When SrScSb [P4/nmm] is calculated with r2SCAN+rVV10, the size of the Sc NMR quadrupolar coupling C_Q is 6.88 MHz, the highest ν_NQR(Sc) is 1.47 MHz, the electric field gradient (EFG) V_zz at antimony nuclei is 3.94 ×10²¹ V/m², the η_Q(Sb) is 0.00, the size of the Sb NMR quadrupolar coupling C_Q is 51.7 MHz and the highest ν_NQR(Sb) is 15.5 MHz.
When Sc2Fe5GeB2 [P4/mbm] is calculated with r²SCAN, the size of the Ge NMR quadrupolar coupling C_Q is 14.2 MHz, the highest ν_NQR(Ge) is 2.37 MHz, the electric field gradient (EFG) V_zz at boron nuclei is -0.46 ×10²¹ V/m², the η_Q(B) is 0.48, the size of the B NMR quadrupolar coupling C_Q is 0.454 MHz and the highest ν_NQR(B) is 0.236 MHz.
We ran r²SCAN on orthorhombic ScZrNiCu [Amm2] and found that its size of the Zr NMR quadrupolar coupling C_Q is 6.29 MHz, its highest ν_NQR(Zr) is 1.69 MHz, its electric field gradient (EFG) V_zz at nickel nuclei is 4.07 ×10²¹ V/m², its η_Q(Ni) is 0.59, its size of the Ni NMR quadrupolar coupling C_Q is 15.9 MHz and its highest ν_NQR(Ni) is 8.42 MHz.
We ran r2SCAN+rVV10 on orthorhombic Rb2AgTaS4 [Fddd] and found that its size of the S NMR quadrupolar coupling C_Q is 8.31 MHz and its highest ν_NQR(S) is 4.20 MHz.
We ran r²SCAN on CaV2O6 [C2/c] and found that its size of the V NMR quadrupolar coupling C_Q is 4.04 MHz and its highest ν_NQR(V) is 0.839 MHz.
When ScNb2Pd9 [I4/mmm] is calculated with r²SCAN, the size of the Nb NMR quadrupolar coupling C_Q is 33.5 MHz and the highest ν_NQR(Nb) is 5.58 MHz.
We ran r²SCAN on Sc4Co2Ni [R-3m] and found that its size of the Ni NMR quadrupolar coupling C_Q is 3.90 MHz and its highest ν_NQR(Ni) is 1.98 MHz.
We ran r²SCAN on hexagonal TmZnAl [P63/mmc] and found that its size of the Al NMR quadrupolar coupling C_Q is 8.52 MHz and its highest ν_NQR(Al) is 2.56 MHz.
When trigonal BaRhAsO6 [P312] is calculated with r²SCAN, the size of the O NMR quadrupolar coupling C_Q is 5.17 MHz and the highest ν_NQR(O) is 1.37 MHz.
We ran r2SCAN+U on tetragonal Sr2MnTiO6 [P4/mmm] and found that its size of the Mn NMR quadrupolar coupling C_Q is 37.5 MHz, its highest ν_NQR(Mn) is 11.3 MHz, its electric field gradient (EFG) V_zz at titanium nuclei is 3.81 ×10²¹ V/m², its η_Q(Ti) is 0.00, its size of the Ti NMR quadrupolar coupling C_Q is 22.8 MHz and its highest ν_NQR(Ti) is 4.88 MHz.
We ran r2SCAN+U on rhombohedral LaCrF6 [R-3m] and found that its size of the Cr NMR quadrupolar coupling C_Q is 3.71 MHz, its highest ν_NQR(Cr) is 1.86 MHz, its electric field gradient (EFG) V_zz at fluorine nuclei is -7.55 ×10²¹ V/m² and its η_Q(F) is 0.92.
When orthorhombic SrAuZn [Pnma] is calculated with r²SCAN, the size of the Zn NMR quadrupolar coupling C_Q is 8.73 MHz and the highest ν_NQR(Zn) is 2.61 MHz.